First-principles data

Compound & Symmetry & Functional & Formation energy per atom [eV per atom] \\
\hline
tetragonal Cr4Al & I4/m, tetragonal & DFT-r2SCAN & -0.1 \\
monoclinic Rb3CuHg2F9 & C2/m, monoclinic & r²SCAN+U & -2.3 \\
triclinic GaVO3 & P-1, triclinic & r²SCAN+U & -2.4 \\
orthorhombic BaAu2SnS4 & I222, orthorhombic & r²SCAN+rVV10 & -0.9 \\
MgRuZn & Imma & optB86b-vdW & -0.1 \\
orthorhombic YSiH & Cmcm, orthorhombic & vdW-DF-cx & -0.8 \\
trigonal Ga2GeBr6Cl2 & P-3, trigonal & r²SCAN+rVV10 & -0.9 \\
Ru2ZrSn & Fm-3m & DFT-r2SCAN & -0.7 \\
La3SiSb & Cmmm & r²SCAN+rVV10 & -1.0 \\
Zn6Ga5Al & C2/m & DFT-r2SCAN & 0.1 \\
rhombohedral Cs2PbSeSO8 & R3m, rhombohedral & MACE-MPA-0 (machine-learned potential) & -1.6 \\
ScHf3N4 & Pm-3m & DFT-r2SCAN & -2.0 \\